Crystal, Space group, Case, Functional, Remark, Result
ZnHg3STe3, R3m, -, DFT (r2SCAN), without LO-TO splitting, top zone-centre optical mode 268 cm-1
CuPt3, Cmmm, -, DFT (r2SCAN), -, "ωp 7.41 eV; RMS Fermi velocity 6.40 ×10⁵ m/s; product of resistivity and mean free path 6.12 ×10⁻¹⁶ Ω m²; lowest Drude plasma frequency 6.82 eV; ωp,max 8.10 eV; figure of merit ρλ along the optimal transport axis 5.21 ×10⁻¹⁶ Ω m²"
V4Nb3TaO20, Pm, holes, r²SCAN + spin-orbit coupling, -, absolute Seebeck coefficient S(T = 900 K) at doping level N = 1e+18 cm⁻³ 789 μV K⁻¹; absolute Seebeck coefficient S(T = 900 K) at doping level N = 1e+19 cm⁻³ 590 μV K⁻¹; absolute Seebeck coefficient S(T = 900 K) at doping level N = 1e+20 cm⁻³ 392 μV K⁻¹; absolute Seebeck coefficient S(T = 900 K) at doping level N = 1e+21 cm⁻³ 196 μV K⁻¹
Tl2NpW3O12, R-3m, -, r²SCAN+U, -, average Bader charge of Tl 0.84 e; average Bader charge of Np 2.63 e; average Bader charge of W 3.26 e; average Bader charge of O -1.17 e
a-SnO2, -, "substitutional molybdenum impurity at the tin site, averaged over sites", hybrid DFT (HSE06), this method failed its lab check; a learned potential made the glass; only 2 of 6 sites gave a value, effective Hubbard U in charge state 0 0.31 eV
vertical ZrSe2/WSTe heterostructure of monolayers, -, -, r²SCAN+rVV10, "unreliable, as it has next to no gap", Eb 16.92 meV/Å²; interlayer spacing 3.641 angstrom
"W-Ta-Ni metallic glass (27 at.% Ta and 11 at.% Ni, balance W)", -, -, DFT (r2SCAN), a learned potential made the glass; some cells are partly ordered; this method failed its lab check, total thermal conductivity κ at 300 K 5.84 W m-1 K-1; electron thermal conductivity at 300 K 5.25 W m-1 K-1; lattice thermal conductivity κL at 300 K 0.59 W m-1 K-1
Mg2Rh5InB2, P4/mbm, -, DFT (r2SCAN), -, resistivity–mean free path product along the worst axis 28.1 ×10⁻¹⁶ Ω m²
Zn4Pt3Ni2, C2/m, -, DFT (r2SCAN), -, magnetic moment per atom 0.0 μB per atom
OsCs2P2, Ibam, -, r²SCAN+rVV10, -, shortest Os–P bond length 2.28 angstrom; shortest Cs–P bond length 3.44 angstrom
Rh4YLa2Ge3, P-4m2, -, DFT (r2SCAN), -, "ωp 3.24 eV; RMS Fermi velocity 4.05 ×10⁵ m/s; product of resistivity and mean free path 19.6 ×10⁻¹⁶ Ω m²; lowest Drude plasma frequency 3.05 eV; ωp,max 3.33 eV; figure of merit ρλ along the optimal transport axis 17.6 ×10⁻¹⁶ Ω m²"
SnOsVLi, F-43m, -, DFT-LDA, -, E_f -0.2 eV atom⁻¹